Task: estimate the r2SCAN+U result for FeVF4 (Cmmm).
Answer: total spin moment 1.00 μB/formula unit